Task: estimate the r²SCAN result for SrSi7N10 (Pc).
Answer: highest polar longitudinal frequency 1218 cm-1

Q: What does r²SCAN give for FeAl intermetallic (R-3m) (remark: not the ground state)?
A: The energy of formation is -0.14 eV/atom.
In experiments on FeAl (Pm-3m), the formation enthalpy is -51.1 kJ/mol (298 K).

Task: estimate the r2SCAN+U result for strontium cobalt oxide (SrCoO3) (R-3m).
Answer: mean Bader charge (Sr) 1.63 e, mean Bader charge (Co) 1.75 e and mean Bader charge (O) -1.13 e

Q: What does r²SCAN give for palmierite (K2Pb(SO4)2)?
A: The mean on site force constant (K) is 45 N/m, the mean on site force constant (Pb) is 68 N/m, the mean on site force constant (S) is 1192 N/m and the mean on site force constant (O) is 339 N/m.